Computed values

## R-3m RbDyO2(0001) on P63/mmc MoSe2(0001)
r²SCAN+rVV10 with HSE06 band edges results
remark: 4f levels left out
band offset VBM(film) − VBM(substrate): 0.502 eV
band offset CBM(film) − CBM(substrate): 4.14 eV

## TaNb2Al9 in Fmmm, no. 69
r2SCAN results
V/N: 15.7 Å³ per atom